{"compound": "cubic K4MnCl6", "space_group": "Im-3m", "method": "r2SCAN+U", "volume of the unit cell [Å³]": 701.6, "number of formula units Z": 2}
{"compound": "Li2Cd3GeTe3Se3", "space_group": "P1", "method": "DFT (r2SCAN)", "volume of the unit cell [Å³]": 338.0, "number of atoms in the cell": 12}
{"compound": "trigonal Ti6Fe7Zn5", "space_group": "P-3m1", "method": "DFT (r2SCAN)", "volume of the unit cell [Å³]": 249.7, "number of atoms in the cell": 18}
{"compound": "orthorhombic K2SeS4", "space_group": "P2_12_12_1", "method": "HSE06+D3", "volume of the unit cell [Å³]": 734.4, "number of atoms in the cell": 28}
{"compound": "Zn2GaSn", "space_group": "Pmma", "method": "MACE-MPA-0 (machine-learned potential)", "volume of the unit cell (Z = 2) [Å³]": 157.2, "volume per atom [Å³]": 19.64}
{"compound": "rhombohedral Pt3Cu4", "space_group": "R-3m", "method": "DFT (r2SCAN)", "volume of the unit cell (hexagonal axes) [Å³]": 280.8, "number of formula units Z": 3}
{"compound": "trigonal UTa2C3", "space_group": "P-3m1", "method": "DFT (r2SCAN)", "volume of the unit cell [Å³]": 73.32, "number of formula units Z": 1}
{"compound": "orthorhombic Pd14AgZn", "space_group": "Amm2", "method": "DFT (r2SCAN)", "volume of the unit cell (Z = 2) [Å³]": 479.7, "volume per atom [Å³]": 14.99}
{"compound": "NaBiPI", "space_group": "R3m", "method": "DFT (r2SCAN)", "volume of the unit cell (hexagonal axes, Z = 3) [Å³]": 356.2}
{"compound": "orthorhombic SrAg2Ga", "space_group": "Pnma", "method": "DFT (r2SCAN)", "volume of the unit cell (Z = 4) [Å³]": 361.4}
{"compound": "InAu5Al", "space_group": "P4/mmm", "method": "DFT (r2SCAN)", "volume of the unit cell [Å³]": 128.7, "number of atoms in the cell": 7}
{"compound": "tetragonal NaCoO2", "space_group": "P4/nmm", "method": "HISS", "remark": "not the ground state", "volume of the unit cell (8 atoms) [Å³]": 100.2, "volume per atom [Å³]": 12.53}